First-principles data

Formula  Symmetry  Case  Theory  Remark  Conduction-band effective mass [m₀]
Mg2SiO4  P-3m1, no. 164  -  SCAN  -  0.41
SeS  P1, no. 1  -  r2SCAN+rVV10  -  0.71
Mg2GaSbO6  R3, no. 146  -  r²SCAN  -  0.37
CaTcO4Br  C2/m, no. 12  -  r²SCAN  -  5.10
Ba4PBr5  Immm, no. 71  -  PBEsol  -  0.48
Al6As5Sb  C222, no. 21  -  TASK  doubtful  0.31
C9H12N8  P-1, no. 2  -  r2SCAN+rVV10  -  5.70
Nb4SiSe8  R3m, no. 160  -  r²SCAN  -  0.97
ordered Cs0.5Rb0.5HTe  Pm, no. 6  1 + 1 superlattice  PBEsol  doubtful  0.49
Ce2AcNpO8  Pmmm, no. 47  -  r²SCAN  -  7.00
CsHgCdF6  C2/m, no. 12  -  r²SCAN  -  21.00
Li4Mn5O10  P-1, no. 2  -  r2SCAN+U  -  2.20
Na2TeF6  P-31m, no. 162  -  r²SCAN  -  1.30
ordered Hg0.2Mg0.8Se0.4Te0.6  R3m, no. 160  +1.6% uniaxial strain along [11-20], other dimensions held  HSE06  -  0.15
CTe2  P42/mnm, no. 136  -  optB88-vdW  -  0.66
Cs2MgI3Br  Immm  -  r²SCAN  -  0.43
Bi2OS2  P4/nmm, no. 129  at 2 GPa  rev-vdW-DF2  -  0.23
Sr3MgFe2O9  P-3m1, no. 164  -4.5% biaxial strain in the (0001) plane  r²SCAN  -  0.61
CoGeOS  P21/m, no. 11  -  r2SCAN+rVV10  -  1.90
BaSr3O8  Immm  -  PBEsol+D3  -  0.58
Ag2PbSiS4  I222, no. 23  -  r²SCAN  -  0.56
Rb2SiH6  Fm-3m  -  vdW-DF2  -  0.44
K2ScCrSe4  P2/m, no. 10  -  r2SCAN+rVV10  -  1.10
GaCl  C2/m, no. 12  ultrathin sheet, 1 layer  LDA  -  0.09